Calculated properties

Calculations on triclinic ZrTl4Te4 (P-1) with DFT (PBEsol) yield a conventional cell volume (Z = 1) of 286.0 Å³.
With r2SCAN meta-GGA, we obtain for orthorhombic NbIn2O5 (Pnma) a conventional cell volume of 409.9 Å³ and a number of formula units Z of 4.